[LAK] thortveitite (scandium disilicate): unit cell volume = 257.3 Å³, number of formula units Z = 2
[DFT-r2SCAN] Tl2Ag2MnO6 (C2/m): unit cell volume = 337.7 Å³, number of formula units Z = 2, volume per atom = 15.35 Å³
[WC] potassium sodium arsenide K₂NaAs (F-43m, #216): cell volume V = 454.5 Å³, number of formula units Z = 4, volume per atom = 28.41 Å³
[DFT-r2SCAN] Si3C (Imm2): unit cell volume (Z = 4) = 237.5 Å³
[SevenNet-0 (machine-learned potential)] manganese mercury oxide Mn₄HgO₅ (I4/m, #87): cell volume V (Z = 2) = 245.9 Å³, volume per atom = 12.30 Å³
[r²SCAN+D3(BJ)+SOC] HfZnBi intermetallic (I4/mmm, #139): unit cell volume = 262.9 Å³, number of atoms in the cell = 12
[PET-OMat-S (machine-learned potential)] zinc manganese oxide ZnMnO₂ (C2/m, #12): cell volume V = 86.72 Å³, number of formula units Z = 2
[r²SCAN+rVV10] cesium titanium oxide Cs₂Ti₃O₇ (P-42₁m, #113): cell volume V = 464.6 Å³, number of atoms in the cell = 24, volume per atom = 19.36 Å³
[DFT-r2SCAN] tantalum silicide Ta₇Si (I4/mmm, #139): unit cell volume = 280.8 Å³, number of formula units Z = 2, volume per atom = 17.55 Å³
[DFT-PBEsol] La₄Zn₄Mg₃In intermetallic (Pm, #6): unit cell volume (12 atoms) = 291.9 Å³
[MACE-MPA-0 (machine-learned potential)] Ca₄Ag₂ZnGa intermetallic (R-3m, #166): unit cell volume (hexagonal axes, 24 atoms) = 611.6 Å³
[DFT-PBE] FePt₃Ni₂ intermetallic (Pmmm, #47): unit cell volume = 163.3 Å³, number of atoms in the cell = 12
[DFT-r2SCAN] aluminum niobium oxide AlNbO₃ (P6₃/mmc, #194): volume of the conventional unit cell (Z = 4) = 204.4 Å³
[DFT-PBE] LuPd₂ intermetallic (I4/mmm, #139): unit cell volume (6 atoms) = 111.8 Å³
[DFT-r2SCAN] potassium ruthenium oxide K₃RuO₅ (P6₃mc, #186): unit cell volume = 333.9 Å³, number of atoms in the cell = 18
[GFN1-xTB (tight binding)] InB6N7 (Fmm2): cell volume V (Z = 4) = 575.0 Å³